Calculated properties

lithium trihydrogen selenite in Pc, no. 7, electron transport by r²SCAN + spin-orbit coupling => maximum S²σ/τ at 300 K 6.8 ×10¹⁰ W/(m K² s), maximum S²σ/τ at 600 K 15 ×10¹⁰ W/(m K² s), maximum S²σ/τ at 900 K 20 ×10¹⁰ W/(m K² s)
Sr2SnS3 in C2/c by r2SCAN => average distance from Sn to its 6 nearest neighbors 2.978 Å
CaGd2O4 (calcium gadolinium oxide) in Cmcm, no. 63 by r2SCAN => formation enthalpy -3.49 eV per atom
MgTiCo2 intermetallic in Fm-3m, no. 225 by r2SCAN => plasma frequency 3.23 eV, rms band velocity at the Fermi level 3.69 ×10⁵ m/s, λ × ρ0 19.0 ×10⁻¹⁶ Ω m²
CaBeO2 in P3121, temperature: 300, grain: 1 by r2SCAN => κph ∥ c (300 K, BTE, r2SCAN) 10.57 W m⁻¹ K⁻¹
C2GeInMn4 in P-6m2, no. 187 by r2SCAN => plasma frequency 2.32 eV, rms band velocity at the Fermi level 3.04 ×10⁵ m/s, λ × ρ0 28.7 ×10⁻¹⁶ Ω m², minimum unscreened plasma frequency 1.33 eV, ωp,max 2.69 eV, ρ × λ (best axis) 21.8 ×10⁻¹⁶ Ω m²
Al4SnSe7 (aluminum tin selenide) in Pc, no. 7, Se-on-Sn antisite defect by DD-RSH-CAM (remark: further charges may be stable) => (1+/2+) thermodynamic transition level above the valence band edge 0.58 eV, (1+/2+) thermodynamic transition level below the conduction band edge 3.07 eV, (0/1+) thermodynamic transition level above the valence band edge 0.91 eV, (0/1+) thermodynamic transition level below the conduction band edge 2.74 eV, (2-/0) thermodynamic transition level above the valence band edge 1.78 eV, (2-/0) thermodynamic transition level below the conduction band edge 1.87 eV
La2YIn3 intermetallic in P4/mmm, no. 123 by r2SCAN => mean atomic volume 29.4 Å^3/atom
B-tantalum(V) oxide in C2/c, no. 15, (001) plane strained biaxially by -1.5% by HSE06+BSE => binding energy of the first direct exciton 0.578 eV, lowest bright exciton energy 4.454 eV, n_BSE(589 nm) 2.402; vs lab value: unstrained Ta2O5 (phase not stated): refractive index = 2.28 (at 400 nm)
La2MnAgN (lanthanum manganese silver nitride) in P4/mmm, no. 123 by r²SCAN + spin-orbit coupling => orbital magnetic moment of silver with spins along c -0.002 Bohr magnetons, Ag orbital magnetic moment (spin quantization axis along a) -0.001 Bohr magnetons
Au4SSe2TeTl4 in Imm2, no. 44 by HISS => calculated energy gap 1.04 eV
La6RuBr10 (lanthanum ruthenium bromide) in P-1, no. 2 by r²SCAN+rVV10 => mean atomic volume 32.9 Å^3/atom
niobium monoselenide in P-6m2, no. 187 by OFR2 => density of electronic states g(E) within roughly 0.2 eV on either side of the Fermi level 0.676 states/eV per atom, average vF 4.973 10⁵ m/s
SrCl2·6H2O in P321, no. 150, electron transport by r²SCAN + spin-orbit coupling => thermoelectric power (TEP) at 600 K with doping of 1e+18 per cubic centimetre -486 μV K⁻¹, thermoelectric power (TEP) at 600 K with doping of 1e+19 per cubic centimetre -290 μV K⁻¹, thermoelectric power (TEP) at 600 K with doping of 1e+20 per cubic centimetre -118 μV K⁻¹
Y5Te in Cm by r2SCAN => average QTAIM atomic volume of Y 31.0 Å³, average QTAIM atomic volume of Te 38.8 Å³
IrAlO4 (iridium aluminum oxide) in Cmmm, no. 65 by PBEsol => resistivity ρ at 300 K 22.2 μΩ-cm
Ba3Au4Bi4 intermetallic in Immm, no. 71 by r²SCAN+rVV10 => avg. Bader charge (Ba) 1.33 e, avg. Bader charge (Au) -0.77 e, avg. Bader charge (Bi) -0.23 e
Gd2O3 in Ia-3, (111) surface, ending in 3 O over 3 O and 3 O by r2SCAN => occupied surface-state energy referenced to the valence band top 0.38 eV, energy separation of unfilled surface states below the conduction-band bottom 0.25 eV, average surface stress (fxx + fyy)/2 (positive in tension) 0.6 N/m
LiNbSe3 (lithium niobium selenide) in Cc, no. 9 by r2SCAN => effective hole mass 11° away from the [10−1] direction 0.59 m0, effective hole mass 5° away from the [101] direction 0.91 m0, hole mass along the b-axis 1.6 m0
Hf4O (hafnium oxide) in R-3, no. 148 by r2SCAN => Hf 5d PDOS at EF (states/eV/Hf atom) 0.26, O 2p PDOS at EF (states/eV/O atom) 0.015
Y2In3PaTe6 (yttrium indium protactinium telluride) in C2/m, no. 12 by r²SCAN+rVV10 => magnitude of the spin contribution to the protactinium magnetic moment in the presence of SOC 1.27 Bohr magnetons
ferroelectric orthorhombic hafnium dioxide, F–Sr defect pair (F_{O}–Sr_{Hf}) by HSE06 => association energy for (F_{O}-Sr_{Hf})^1- formed from F_{O}^1+ + Sr_{Hf}^2- (> 0 is attractive) 0.85 eV, association energy for (F_{O}-Sr_{Hf})^3- formed from F_{O}^1- + Sr_{Hf}^2- (> 0 is attractive) 0.38 eV
BiBrCdSe2 in Pnma, no. 62 by r²SCAN shifted to the HSE06 gap + spin-orbit coupling => calculated absorption onset energy minus bandgap 0.16 eV, optical absorption edge at 10 μm⁻¹ (direct transitions only) 2.14 eV, absorption coefficient at 589 nm from direct transitions 7.6 per μm, theoretical maximum power conversion efficiency of a 0.5 μm thick solar cell from direct absorption 24.3 %
amorphous Hf44Y31Al25 oxide by r²SCAN+rVV10 (remark: a learned potential made the glass) => density (d) 6.800 g/cm^3, Young's modulus 134.541 GPa, average cation CN 5.959, bond length averaged over all bonds 2.117 Å, formation energy E_f -3.657 eV per atom